With r²SCAN, we obtain for Sc₂IrCo (Fm-3m, no. 225) a conventional cell volume (Z = 4) of 258.7 Å³ and a volume per atom of 16.17 Å³.
Calculations on LiZnAlAs2 (P-4m2) with HSE yield a cell volume V of 97.20 Å³, a number of formula units Z of 1 and a volume per atom of 19.44 Å³.
With r²SCAN+rVV10, we obtain for RbNb₃O₈ (Cmcm, no. 63) a volume of the unit cell of 741.6 Å³ and a number of formula units Z of 4.
With r²SCAN, we obtain for BaCa₂Pd (Cmcm, no. 63) a unit cell volume of 580.0 Å³ and a number of formula units Z of 4.